1. rutile germanium dioxide, diffusion of interstitial bromine, charge state -1: r²SCAN migration barrier for 3D percolation 1.07 eV
2. Zn₃Cd₂O₅ (R3m, #160): r²SCAN lowest Γ-point phonon frequency excluding acoustic modes (imaginary reported as negative) 25.60 cm⁻¹, orientation-averaged phonon thermal conductivity at room temperature 6.898 W/m·K, phonon thermal conductivity κph in the plane normal to c at room temperature 8.711 W/m·K, Tr(κL)/3 at room temperature with zero isotopic mass variance 7.145 W/m·K
3. inverse spinel MgGa2O4 (Imma): HSE calculated E_gap 4.55 eV
4. NaUO2(BO3) (Pbcm), (010) surface, ending in O over U: r²SCAN displacement of surface oxygen atoms away from the middle of the slab -0.26 Å
5. SrHfO₃/Ba₀.₅Pb₀.₅Hf₀.₇₅Ti₀.₂₅O₃ interface, coherently strained to (001)-oriented YInO₃: a dielectric-dependent hybrid with spin–orbit coupling (remark: this method failed a lab check: barrier for electrons) conduction band lineup (Ba₀.₅Pb₀.₅Hf₀.₇₅Ti₀.₂₅O₃ measured from SrHfO₃) -1.58 eV
6. Ni₃MnTi₂Sb₃ (Amm2, #38): r²SCAN shear modulus 46 GPa, Young's modulus 123 GPa
7. RhMgCa₂Ba (P4/mmm, #123): r²SCAN Ba-5d N(EF) per eV per Ba atom 1.30, Ca-3d N(EF) per eV per Ca atom 0.45, Rh-4d N(EF) per eV per Rh atom 0.24
8. Mn3Ga (Fm-3m): r²SCAN R at λ = 450 nm 43 %, R at λ = 550 nm 35 %, R at λ = 633 nm 40 %, R at λ = 650 nm 41 %
9. wadeite-type SnRb₂Si₃O₉: r²SCAN dimensionless Fröhlich coupling strength for electrons 2.65, electron polaron stabilization energy 148 meV, electron-polaron mass m_pol 0.80 m0, Fröhlich α (holes) 7.05, effective LO phonon energy ħω_LO 54 meV
10. InAs (F-43m): HSE calculated Eg (with SOC) 0.29 eV [lab value: band gap = 0.36 eV (sphalerite, at Γ)]
11. Ba₅Ge₂ (C2/c, #15): r²SCAN average Bader volume per Ba atom 38.0 Å3, average Bader volume per Ge atom 54.2 Å3
12. Sr₃P₆O₆N₈ (P3̄, #147), at T = 300 K: r²SCAN lattice thermal conductivity κL in the a direction 3.7 W/m·K, phonon thermal conductivity along b 3.7 W/m·K, κL along c 2.3 W/m·K
13. Ba2AlGe2 (Ibam): r²SCAN size of the Al NMR quadrupolar coupling CQ 3.43 MHz, highest NQR transition frequency for Al 1.01 MHz, electric field gradient Vzz at Ge -2.78 ×10²¹ V/m², EFG asymmetry (Ge) 0.42, size of the Ge NMR quadrupolar coupling CQ 13.2 MHz, highest NQR transition frequency for Ge 2.16 MHz
14. antifluorite magnesium silicide: r²SCAN lowest Γ-point phonon frequency excluding acoustic modes (imaginary reported as negative) 264.6 cm⁻¹
15. Ga₄ZnSr₂Ge₃ (P4̄m2, #115): r²SCAN Sr-4d N(EF) per eV per Sr atom 0.18, Zn-3d N(EF) per eV per Zn atom 0.008, Ga-4s N(EF) per eV per Ga atom 0.075, Ga-4p N(EF) per eV per Ga atom 0.21, Ge-4s N(EF) per eV per Ge atom 0.051, Ge-4p N(EF) per eV per Ge atom 0.14
16. NbRuO4 (Cmmm), on the lattice of NbGeO4: GGA-PBEsol magnetic moment per atom 0.14 μ_B/atom
17. In₃Co₂Ti₃ (P6̄2m, #189): r²SCAN unscreened intraband plasma energy 2.68 eV, minimum principal-axis bare plasma energy ħω_p,min 1.97 eV, lowest plasmon energy 14.09 eV, LSPR quality factor −ε′/ε″ (λ = 633 nm) 0.02, solar absorptance of an opaque sample 43 %, daylight transmittance of a 10 nm film 20 %
18. non-crystalline Zr₀.₁₆₆₇Si₀.₁₆₆₇O₀.₆₆₆₇, hafnium replacing zirconium, site-averaged, EF at the VBM, relative to hcp Hf and ω-Zr: r²SCAN (remark: the same calculation in HSE06 failed its lab check; a learned potential made the glass) E_form for charge state +1 -0.18 eV, E_form for charge state 0 -0.14 eV, E_form for charge state -1 4.05 eV
19. PaPdF₆ (P1̄, #2): r²SCAN+rVV10 magnetisation μ0M 0.099 T
20. ScAl(BO3)2 (R-3), holes: r²SCAN with spin–orbit coupling Seebeck coefficient at 600 K and a carrier concentration of 1e+18 cm⁻³ 823 μV K⁻¹, Seebeck coefficient at 600 K and a carrier concentration of 1e+19 cm⁻³ 624 μV K⁻¹, Seebeck coefficient at 600 K and a carrier concentration of 1e+20 cm⁻³ 428 μV K⁻¹, Seebeck coefficient at 600 K and a carrier concentration of 1e+21 cm⁻³ 245 μV K⁻¹
21. Sn₄Co₂Y₃ (C2/m, #12): r²SCAN DOS at the Fermi level (SOC included) 0.46 per eV per atom
22. Fe3Co3Ni4 (P3m1), Ru substituting for Fe (site 3 of 3), 16.7% Ru: GGA-PBEsol density of states within about 0.4 eV of the Fermi energy 1.172 states/eV per atom, spin polarization near EF -36.26 %, total magnetization of the cell 26.45 Bohr magnetons, largest atomic spin magnetic moment 2.424 Bohr magnetons
23. NaCs₃Ge₄ (Cmcm, #63): r²SCAN hull distance 0.0 meV atom⁻¹, cohesive energy 2.63 eV atom⁻¹, mass density 4.09 g/cm^3
24. germanium diarsenide (Pbam, #55): r²SCAN+rVV10 second-order elastic constant C11 28.1 GPa, second-order elastic constant C12 14.3 GPa, second-order elastic constant C13 19.7 GPa, second-order elastic constant C22 34.9 GPa, second-order elastic constant C23 16.9 GPa, second-order elastic constant C33 127 GPa
25. IrKO₂ (P3̄m1, #164): GGA-PBEsol lowest Γ-point phonon frequency excluding acoustic modes (imaginary reported as negative) 73.86 cm⁻¹, ⟨ε∞⟩ 5.915, long-wavelength index of refraction (isotropic average) 2.432
26. B₂H₆Br₂ (P1̄, #2): r²SCAN+rVV10 hull distance 0.0 meV atom⁻¹, cohesive energy 3.14 eV atom⁻¹, mass density 2.07 g/cm^3
27. BaFePdP2 (F222), on the lattice of BaFeNiP2: r²SCAN density of states within about 0.4 eV of the Fermi energy 0.790 states/eV per atom, polycrystalline Poisson's ratio ν (Hill average) 0.279, aggregate compressional wave velocity VP 5.006 km/s, S-wave velocity of the polycrystalline material 2.770 km/s, ΘD (elastic) 346.6 K
28. Cu₂SrSb₂ (P4/nmm, #129), neutral copper monovacancy, 2a site (0.75, 0.25, 0), Cu-rich conditions: r²SCAN defect formation energy 0.15 eV
29. Hg₂NaF₅ (Cmcm, #63): r²SCAN Na–F nearest-neighbor distance 2.22 Å, Hg–F nearest-neighbor distance 2.25 Å
30. HfCu₂Rb₂Te₄ (C2/m, #12), arsenic replacing tellurium (3-fold site), doped with 4.17% arsenic: DFT-LDA density of states within about 0.4 eV of the Fermi energy 0.177 states/eV per atom
31. AuZr₃ (P4/mmm, #123), (110) surface plane, 11.3 Å slab: r²SCAN average nearest-neighbor distance 2.955 Å, film thickness measured between the outermost atomic centers 9.073 Å, shortest interatomic distance d_min 2.878 Å
32. SnGe₆Se₈ (R3̄, #148): r²SCAN+rVV10 exfoliation energy per unit area 18.1 meV/Å², energy per atom required to isolate a layer from the bulk 88 meV atom⁻¹, ionization potential (IP) of the isolated layer 5.64 eV